Task: estimate the r2SCAN+rVV10 result for BiBa3As (space group Cmcm, #63).
Answer: density 5.31 g cm⁻³, ΔE vs. competing phases 41 meV/atom and cohesion energy 3.69 eV atom⁻¹

Q: What does r²SCAN give for Sc12K2Ge3PS11 (space group P1, #1)?
A: The density is 3.27 g cm⁻³, the ΔE vs. competing phases is 18 meV/atom, the cohesion energy is 5.21 eV atom⁻¹ and the density of states at the Fermi level is 0.12 per eV per atom.

Task: estimate the r²SCAN result for CdCaSrP2 (space group Cmc21, #36) (no spin).
Answer: density 3.93 g cm⁻³ and cohesion energy 3.42 eV atom⁻¹

Q: What does r²SCAN give for YNi3 (space group R-3m)?
A: The density is 7.79 g cm⁻³, the ΔE vs. competing phases is -3 meV/atom, the cohesion energy is 4.87 eV atom⁻¹ and the density of states at the Fermi level is 0.72 per eV per atom.

Task: estimate the r²SCAN result for Cu3NiSr3 (space group C2/m, #12).
Answer: density 4.88 g cm⁻³, ΔE vs. competing phases 75 meV/atom, cohesion energy 3.09 eV atom⁻¹ and density of states at the Fermi level 0.45 per eV per atom

Q: What does optB86b-vdW give for Pd2S3 (space group Pmmn, #59)?
A: The density is 4.84 g cm⁻³ and the ΔE vs. competing phases is 72 meV/atom.

Q: What does rev-vdW-DF2 give for IrCuBr6 (space group C2/m, #12)?
A: The density is 5.871 g cm⁻³, the mean distance to the closest neighbouring atom is 2.446 angstrom, the a is 6.612 angstrom, the cell length b is 10.46 angstrom, the c-axis length is 6.585 angstrom and the conventional unit cell angle β is 114.1 °.

Task: estimate the HSE result for Al11O15N (space group P1, #1).
Answer: density 3.70 g cm⁻³ and ΔE vs. competing phases 51 meV/atom